r2SCAN+rVV10 gives the (112) surface of CdZnTe2 (P-4m2) (ending in Te over CdZn) a surface energy σ of 0.39 J/m². DFT-r2SCAN predicts that the Mn2Ga2Si (01-12) surface (P-3m1) has a surface energy σ of 1.19 J/m². DFT-r2SCAN predicts that the SrLaCl5 (111) surface (C2/c) has a surface energy σ of 0.26 J/m². DFT-r2SCAN predicts that the (001) surface of Sc2Pt (Pnma) (ending in Sc over Pt) has a surface energy σ of 1.36 J/m². r2SCAN+rVV10 gives the (10-11) surface of CsMgI3 (P63/mmc) a surface energy σ of 0.23 J/m². r2SCAN+rVV10 predicts that the Mo2RhNi (100) surface (I4/mmm) (7.5 Å film) (remark: doubtful: it includes the strain energy of another functional's geometry) has a surface energy σ of 3.12 J/m². DFT-r2SCAN predicts that the Tl2ZnF4 (100) surface (I4/mmm) (8.2 Å film) has a surface energy σ of 0.29 J/m². r2SCAN+rVV10 gives the CsSmCdSe3 (010) surface (Cmcm) a surface energy σ of 0.31 J/m².